Computed values

Ba(AsF6)2 (P1), Mo incorporated on the As sublattice, site 1a at 0.49 0.54 0.26 / r2SCAN+rVV10 with HSE06 band edges / no. of unpaired e⁻ (charge +1): 0.00 / no. of unpaired e⁻ (charge 0): 1 / no. of unpaired e⁻ (charge -1): 2
YAG (Y3Al5O12), Zr incorporated on the Y sublattice / r2SCAN with HSE06 band edges / no. of unpaired e⁻ (charge +1): 0.00 / no. of unpaired e⁻ (charge 0): 1 / no. of unpaired e⁻ (charge -1): 0.00
calcium copper nitride CaCuN (P42/mmc), C incorporated on the N sublattice / r2SCAN with HSE06 band edges / no. of unpaired e⁻ (charge +1): 2 / no. of unpaired e⁻ (charge -1): 0.00
zinc scandium oxide ZnSc2O4 (Fd-3m), Co incorporated on the Zn sublattice / r2SCAN with HSE06 band edges (remark: further charges may be stable) / no. of unpaired e⁻ (charge +2): 5 / no. of unpaired e⁻ (charge +1): 4 / no. of unpaired e⁻ (charge 0): 3 / no. of unpaired e⁻ (charge -1): 2
MoO3-II (P21/m), Mo self-interstitial / r2SCAN+rVV10 with HSE06 band edges (remark: further charges may be stable) / no. of unpaired e⁻ (charge -1): 1 / no. of unpaired e⁻ (charge -2): 0.00
trigonal Se (P3121), O on Se's site / r2SCAN+rVV10 with HSE06 band edges / no. of unpaired e⁻ (charge 0): 0.00 / no. of unpaired e⁻ (charge -1): 1 / no. of unpaired e⁻ (charge -2): 0.00
WSeS (P-3m1), Re on W's site / r2SCAN+rVV10 with HSE06 band edges / no. of unpaired e⁻ (charge +1): 0.00 / no. of unpaired e⁻ (charge 0): 1 / no. of unpaired e⁻ (charge -1): 0.00
rubidium sodium aluminum fluoride Rb2NaAl6F21 (C2), vanadium incorporated on the Al sublattice, site 4c at 0.19 0.22 0.31 / r2SCAN with HSE06 band edges (remark: By its imaginary polar vibration the perfect crystal would distort at 0 K, and these numbers are for the undistorted form) / no. of unpaired e⁻ (charge +2): 0.00 / no. of unpaired e⁻ (charge +1): 1 / no. of unpaired e⁻ (charge 0): 2 / no. of unpaired e⁻ (charge -1): 3
Zn4(P2S6)3 (C2/m), vacancy on the S sublattice, site 4i at 0.4 0 0.12 / r2SCAN+rVV10 with HSE06 band edges (remark: further charges may be stable; From another starting structure this defect rearranged the whole cell, so a lower form exists, its energies are upper limits, and its levels may be wrong) / no. of unpaired e⁻ (charge 0): 0.00 / no. of unpaired e⁻ (charge -1): 1 / no. of unpaired e⁻ (charge -2): 0.00
scandium indium oxide ScInO3 (R-3), Mg incorporated on the Sc sublattice / r2SCAN with HSE06 band edges / no. of unpaired e⁻ (charge +2): 1 / no. of unpaired e⁻ (charge +1): 0.00 / no. of unpaired e⁻ (charge 0): 1 / no. of unpaired e⁻ (charge -1): 0.00
C14H14Cl2N4Zn (P21), H vacancy, site 2a at 0.35 0.9 0.86 / r2SCAN+rVV10 with HSE06 band edges (remark: further charges may be stable) / no. of unpaired e⁻ (charge +1): 0.00 / no. of unpaired e⁻ (charge 0): 1 / no. of unpaired e⁻ (charge -1): 0.00
strontium zinc sulfide Sr2ZnS3 (Pnma), N incorporated on the S sublattice, site 4c at 0.01 0.25 0.4 / r2SCAN with HSE06 band edges / no. of unpaired e⁻ (charge +3): 0.00 / no. of unpaired e⁻ (charge +2): 1 / no. of unpaired e⁻ (charge +1): 0.00 / no. of unpaired e⁻ (charge 0): 1 / no. of unpaired e⁻ (charge -1): 0.00
magnesium tungsten nitride Mg3WN4 (Pmn21), N antisite on the W site / r2SCAN with HSE06 band edges / no. of unpaired e⁻ (charge +3): 0.00 / no. of unpaired e⁻ (charge +2): 1 / no. of unpaired e⁻ (charge +1): 0.00 / no. of unpaired e⁻ (charge 0): 1 / no. of unpaired e⁻ (charge -1): 0.00
potassium strontium cobalt hydride KSrCoH6 (F-43m), vacancy on the H sublattice / r2SCAN with HSE06 band edges / no. of unpaired e⁻ (charge +1): 0.00 / no. of unpaired e⁻ (charge 0): 1
calcium palladium nitride Ca4PdN2 (Cmcm), vacancy on the N sublattice / r2SCAN with HSE06 band edges (remark: further charges may be stable) / no. of unpaired e⁻ (charge +2): 1 / no. of unpaired e⁻ (charge +1): 0.00
Na2Li(NH2)3 (P42/m), C on N's site, site 8k at 0.2 0.72 0.34 / r2SCAN with HSE06 band edges / no. of unpaired e⁻ (charge +1): 0.00 / no. of unpaired e⁻ (charge 0): 1 / no. of unpaired e⁻ (charge -1): 0.00